DFT results

r2SCAN+rVV10 gives the francium silver zirconium selenide Fr2Ag2ZrSe4 in C222, #21 a ΔE_hull of 0.0 meV/atom, a volumetric mass density of 6.16 g/cm^3 and a heat of formation with spin-orbit effects included of -1.138 eV per atom.

r2SCAN shifted to the HSE06 gap with spin–orbit coupling predicts that Pb3Se2I2 in C2/m, #12 has a static index of refraction (electronic only) of 3.30, an electronic part of the relative permittivity (εel) of 10.9, a 589 nm refractive index of 4.11, an optical birefringence (λ → ∞) of 0.383, a birefringence (λ = 589 nm) of 0.693 and a direct optical absorption onset E_onset at 1 μm⁻¹ of 1.15 eV.